Computed values

r2SCAN+rVV10 gives KSe<sub>3</sub> in C2, monoclinic an electron mass (at 14° from [10−1]) of 0.35 m_e, an electron mass (at 5° from [101]) of 0.94 m_e and an electron mass (along b) of 1.6 m_e.
r²SCAN gives Bi2CmO4I in P4/mmm an electron mass (in the ab plane) of 0.19 m_e and an electron mass (along c) of 0.55 m_e.
r2SCAN+U gives TiFeBiSrO<sub>6</sub> in R3, rhombohedral an electron mass (in the ab plane) of 6.3 m_e and an electron mass (along c) of 14 m_e.
r²SCAN gives Ti<sub>2</sub>Ca<sub>3</sub>O<sub>7</sub> in Cmc2<sub>1</sub>, orthorhombic an electron mass (along c) of 0.56 m_e and an electron mass (along b) of 0.72 m_e.
r²SCAN gives ordered In<sub>0.5</sub>Ga<sub>0.5</sub>F<sub>2</sub> in Cmcm, orthorhombic an electron mass (along b) of 0.42 m_e, an electron mass (along a) of 0.64 m_e and an electron mass (along c) of 0.71 m_e.
r2SCAN+rVV10 gives C13H18O2 in P-1 an electron mass (at 2° from a) of 1.6 m_e, an electron mass (at 3° from c) of 4.2 m_e and an electron mass (at 3° from the normal to the ac plane) of 26 m_e.
r2SCAN+rVV10 predicts that C<sub>3</sub>H<sub>6</sub>IN<sub>3</sub>S<sub>2</sub> in C2/c, monoclinic has an electron mass (at 4° from c) of 3.0 m_e, an electron mass (along b) of 3.3 m_e and an electron mass (at 4° from the normal to the bc plane) of 45 m_e.
r2SCAN+U+rVV10 gives MnIBr in P2<sub>1</sub>/c, monoclinic an electron mass (along c) of 0.92 m_e and an electron mass (along b) of 0.98 m_e.
r²SCAN gives Y<sub>14</sub>Ge<sub>4</sub>O<sub>29</sub>F<sub>5</sub> in P1, triclinic an electron mass (along a) of 2.1 m_e.
r2SCAN+rVV10 gives In<sub>2</sub>S<sub>3</sub> in I4<sub>1</sub>md, tetragonal an electron mass (in the ab plane) of 0.31 m_e and an electron mass (along c) of 0.32 m_e.
r²SCAN gives AuK<sub>4</sub>O<sub>4</sub> in I4/m, tetragonal an electron mass (in the ab plane) of 12 m_e.
r2SCAN+U+rVV10 gives Mn<sub>4</sub>Co<sub>2</sub>CaO<sub>12</sub> in C2, monoclinic an electron mass (at 2° from the normal to the bc plane) of 1.7 m_e, an electron mass (along b) of 1.9 m_e and an electron mass (at 2° from c) of 4.1 m_e.
r2SCAN+U gives MoVF<sub>6</sub> in R-3, rhombohedral an electron mass (in the ab plane) of 17 m_e and an electron mass (along c) of 15 m_e.
r2SCAN+U+rVV10 gives K<sub>2</sub>MoO<sub>3</sub>(C<sub>2</sub>O<sub>4</sub>)·H<sub>2</sub>O in P2<sub>1</sub>/c, monoclinic an electron mass (along c) of 0.97 m_e and an electron mass (along b) of 49 m_e.
r²SCAN gives BiBaRbO<sub>4</sub> in I4mm, tetragonal an electron mass (in the ab plane) of 0.67 m_e and an electron mass (along c) of 0.96 m_e.
r2SCAN+rVV10 gives Sn<sub>6</sub>Bi<sub>2</sub>Se<sub>9</sub> in Cmcm, orthorhombic an electron mass (along b) of 0.095 m_e, an electron mass (along a) of 0.13 m_e and an electron mass (along c) of 7.6 m_e.